Calculated properties

iron carbide Fe4C in Pm-3m, spins ferromagnetic / rSCAN / calculated bandgap energy 0.00 eV
ordered GaTe0.5Se0.5, two-dimensional crystal, +4.5% uniaxial strain along a shortest lattice vector, other dimensions held / PBE (remark: without LO-TO splitting) / highest-frequency Γ mode without LO–TO splitting 274 1/cm
thallium indium oxide TlInO2 in R-3m / r²SCAN (remark: or more) / CB to CB+1 separation ΔE at the CBM k-point 5.00 eV
CrH2MnO4 in P21/c / r2SCAN+U / average volume per atom 8.0 Å3/atom
gadolinium tantalum boride GdTaB4 in P6/mmm / r²SCAN / density 10.09 g cm⁻³ / E_coh per atom 6.87 eV per atom / density of states at the Fermi energy 0.13 per eV per atom
niobium indium carbide Nb2In7C in R-3m / r²SCAN / density 7.57 g cm⁻³ / E_coh per atom 3.93 eV per atom / density of states at the Fermi energy 0.33 per eV per atom
calcium nickel oxide CaNi2O4 in Imma / r2SCAN+U / density 4.69 g cm⁻³ / formation energy with respect to competing phases 115 meV/atom
gadolinium cadmium selenide Gd2CdSe4 in Fd-3m / r²SCAN / net magnetic moment μ 0.00 μB/atom
BaGa4 intermetallic in I4/mmm / the RPA on formation and cohesion (on PBEsol's orbitals) / RPA energy of formation ΔE_f -0.49 eV per atom / RPA atomization energy per atom 2.97 eV per atom
sodium lead sulfide Na2PbS2 in Pbcn / HSE06 / calculated smallest direct gap 2.73 eV
C, sheet / MACE-MPA-0 (machine-learned potential) / softest optical mode frequency at q = 0 (negative if unstable) 710.0 1/cm
CaCN2 in R-3m, +0.8% biaxial strain in the (0001) plane / PBE / electron effective mass 0.62 mₑ
ScNi2 intermetallic in Fd-3m / PBEsol (remark: without LO-TO splitting) / highest-frequency Γ mode without LO–TO splitting 339 1/cm
ClO4Yb3 in P4/mmm / r²SCAN / average volume per atom 15.9 Å3/atom
AsBiCd2Te6 in P31m / MACE-MPA-0 (machine-learned potential) / Voigt–Reuss–Hill shear modulus 6.40 GPa / Hill Young's modulus E_H 17.59 GPa / C11 40.51 GPa / C12 26.84 GPa / C13 19.07 GPa / C33 21.56 GPa
lithium aluminum iridium oxide LiAlIr4O8 in F-43m / MACE-MPA-0 (machine-learned potential) / C11 180.6 GPa / C12 116.2 GPa / C44 -14.96 GPa
B2 MgAg in Pm-3m, at 10 GPa / PET-OMAD-S (machine-learned potential) / longitudinal acoustic velocity (polycrystalline average) 4.930 km s⁻¹ / speed of sound (shear waves, polycrystal) 2.428 km s⁻¹ / θ_D^el 323.7 K
LiEu2Ir intermetallic in Fm-3m / r²SCAN / net magnetic moment μ 3.50 μB/atom
Be4I5Sb in Pmm2 / r2SCAN+rVV10 / formation energy from the elements -0.40 eV per atom
antifluorite Rb2Se / GLLB-SC / calculated min. direct gap 5.377 eV
BBaF3O in P21/c / r²SCAN / density 4.72 g cm⁻³ / formation energy with respect to competing phases -24 meV/atom / E_coh per atom 5.85 eV per atom
titanium molybdenum arsenide TiMoAs2 in Pmc21 / r²SCAN / density 7.30 g cm⁻³ / formation energy with respect to competing phases 25 meV/atom / E_coh per atom 4.67 eV per atom / density of states at the Fermi energy 0.36 per eV per atom
rubidium palladium oxide Rb4PdO3 in Imma / r²SCAN / density 4.60 g cm⁻³ / formation energy with respect to competing phases 147 meV/atom / E_coh per atom 2.90 eV per atom
sodium scandium telluride NaScTe2 in I41/amd / r²SCAN / total (electronic + ionic) dielectric constant 33.3
potassium barium hydride K5BaH2 in P-3m1 / r2SCAN+rVV10 / density 1.46 g cm⁻³ / formation energy with respect to competing phases 118 meV/atom / E_coh per atom 1.57 eV per atom / density of states at the Fermi energy 0.54 per eV per atom
barium magnesium antimonide BaMg2Sb2 in Pnma, hydrogen interstitial / the study of a defect (r2SCAN+rVV10, against HSE06's band edges) / defect formation energy E_f (E_F at midgap, most favorable chemical potentials) 1.28 eV
strontium titanium niobium oxide Sr2TiNbO6 in I4/m / PBEsol, quasi-harmonic to first order / direction-averaged linear CTE at 300 K from PBEsol 9.9 ppm/K / mean linear CTE (300–1000 K, PBEsol) 11.2 ppm/K / thermodynamic Gruneisen parameter γ_th from PBEsol at T = 300 K 1.88
BC7Ca in P-6m2, wavelength: 633, thickness: 10 / PBEsol / color coordinate a* -3 / b* value -20 / chroma C* 20 / total solar absorptance of a smooth, flat surface 56 % / visible light transmission (VLT) at 10 nm film thickness 69 % / energy width of the hyperbolic regime 0.29 eV
ordered Mg0.5Zn0.5O in Pna21 / r²SCAN / electronic dielectric constant 3.38 / min ω_opt(Γ) 108 1/cm / frequency of the highest optical mode at the Γ point (LO–TO splitting included) 671 1/cm
Li2UPt2 intermetallic in I4/mmm / r²SCAN / net magnetic moment μ 0.00 μB/atom
3R-S2Ta, two-dimensional crystal, 3 layers / PBE+D3(BJ) / energy of cleavage 0.58 J m⁻²
H2LaMnO6 in F222 / r²SCAN / net magnetic moment μ 0.00 μB/atom